DFT results

Crystal, Symmetry, Functional, Result
Ag2Zn9Ga, P4/mmm, r²SCAN, energy above the convex hull 64 meV atom⁻¹; E_coh 1.78 eV/atom; density of states at the Fermi energy 0.29 per eV per atom; band value of the electronic specific heat coefficient 8.2 mJ/(mol K²); ρ_calc 8.09 g/cm^3
W2Rh3Zn, P4/mmm, r²SCAN, energy above the convex hull 19 meV atom⁻¹; E_coh 5.90 eV/atom; density of states at the Fermi energy 0.48 per eV per atom; band value of the electronic specific heat coefficient 6.78 mJ/(mol K²); ρ_calc 14.46 g/cm^3; formation energy with SOC -0.270 eV/atom